With r2SCAN+U+rVV10, we obtain for VCrF7 (C2) an energy of formation of -3.00 eV/atom.
With r²SCAN, we obtain for Mg3BeTe4 (Cm) (remark: doubtful) a mean electron mass of 0.44 m_e.
With PBEsol, we obtain for Pd2MgCa2 (Immm) (wavelength: 633, thickness: 10) a least plasma energy over polarisations of 4.40 eV, a ratio of the second-greatest to the greatest of the three principal plasma energies of 0.96, a reflectance at 633 nm of 62 %, a plasmonic quality −ε1/ε2 at 633 nm of 0.70, a lightness L* of 76 and a redness a* of 9.
Calculations on TlPbCeBr6 (P-31c) with HSE06 yield a calculated band gap of 4.37 eV.
With r2SCAN+rVV10, we obtain for NaSn4Se8 (P-3m1) a net moment of 0.00 μB/atom.
Calculations on Zn-site Al in BaZn3V2O10H2 (R-3m) with DD-RSH-CAM (remark: further charges may be stable; By its imaginary polar vibration the perfect crystal would distort at 0 K, and these numbers are for the undistorted form) yield a transition level above valence band (+1/0) of 3.92 eV and a transition level below conduction band (+1/0) of 2.75 eV.
Calculations on Zr3MgO (Pm-3m) with LDA yield a shear modulus (Hill average) of 31.50 GPa, a Young's modulus (Hill average) of 87.68 GPa, an elastic constant C11 of 170.9 GPa, an elastic constant C12 of 116.9 GPa, an elastic constant C44 of 34.90 GPa and a Poisson's ratio (Hill average) of 0.392.
Calculations on Pm-3m LaMg(110) on Cmcm V2B3(111) with r2SCAN+rVV10 yield a work of separation of 2.90 J/m², a shortest distance across of 2.27 Å and a contact potential of -1.46 eV.
Calculations on Zn2Rh3Cr (Cmmm) with r²SCAN yield a shear modulus of 89.1 GPa, a Young's modulus of 233 GPa, a Poisson ratio of 0.31, a density of 10.2 g/cm³, a hydrostatic bulk modulus of 201 GPa and a universal anisotropy index of 0.93.
With r2SCAN+U, we obtain for HgCo(CO3)2 (R-3) a distance to the next valence band of its spin of 0.05 eV.
With HSE06+D3, we obtain for HfAg2Cl6 (P-31m) a calculated band gap of 4.05 eV.
Calculations on monoclinic NbYO4 with r²SCAN yield a bulk modulus of 150 GPa.
Calculations on SnK2TeO6 (R3) with r²SCAN yield a volume of 15.5 Å³/atom.
Calculations on Ta2CSeS (P3m1) with r2SCAN+rVV10 yield a states at the Fermi level per eV per atom of its element (Ta 5d) of 0.29, a states at the Fermi level per eV per atom of its element (C 2p) of 0.065, a states at the Fermi level per eV per atom of its element (Se 4p) of 0.17 and a states at the Fermi level per eV per atom of its element (S 3p) of 0.11.
With r²SCAN, we obtain for the (001) surface of In3Sn (P4/mmm) (ending in 2 In over InSn) a work function of 4.09 eV.
Calculations on the (100) surface plane of Ru2CaC2 (I4/mmm) (3.8-Å-thick slab) with PBEsol yield a density of states within about 0.2 eV of the Fermi level of 0.468 states/eV per atom.
Calculations on Zn4Cd4Se7Te (Pmm2) (shear strain of +3% between the [001] and [100] directions) with GW (G0W0 from HSE06) yield a calculated band gap of 1.76 eV.
Calculations on an α-BiNbO4(010)/columbite MgNb2O6(100) heterostructure with r2SCAN+rVV10 with HSE06 band edges yield a valence offset (film less substrate) of 0.869 eV and a conduction offset (film less substrate) of -0.172 eV.
With LDA+U, we obtain for Pb2ZnO2Cl2 (C2/m) a hole mass (harmonic mean over directions) of 1.143 m_e.
With r²SCAN, we obtain for ScRu3Ga4 (Pmma) an electrons per atom (filled shells, Ga 4p) of 2.1 and a band centre from the Fermi level (filled shells, Ga 4p) of -3.93 eV.
With r2SCAN+rVV10, we obtain for CaCs2Te2 (Ibam) a quadrupole coupling size (Ca) of 1.40 MHz, a highest NQR line (Ca) of 0.298 MHz, a field gradient Vzz (Te) of 1.35 ×10²¹ V/m² and a field gradient's asymmetry (Te) of 0.46.
Calculations on RuPSe (P2_1/c) with rev-vdW-DF2 yield a lowest optical phonon at the zone centre (negative if imaginary) of 131.8 cm⁻¹.
Calculations on Hg2GePo4 (I-4) with r2SCAN+rVV10 yield an electrons per atom (filled shells, Po 6p) of 4.4 and a band centre from the Fermi level (filled shells, Po 6p) of -2.55 eV.
With r2SCAN with spin–orbit coupling, we obtain for holes in AlGeTe (R-3m) (remark: The undoped crystal's own electrons and holes change the coefficient by 10 μV/K or more up to 10¹⁸ per cm³ at 900 K, and the second set's often at heavier doping and lower temperature too. Those values hang on the gap, and on giving electrons and holes the same relaxation time. r2SCAN usually makes a gap too narrow. HSE06 gives these bands a gap of 1.19 eV) a Seebeck coefficient at 600 K (doping 1e+18 per cm³) of 483 μV/K, a Seebeck coefficient at 600 K (doping 1e+19 per cm³) of 289 μV/K and a Seebeck coefficient at 600 K (doping 1e+20 per cm³) of 122 μV/K.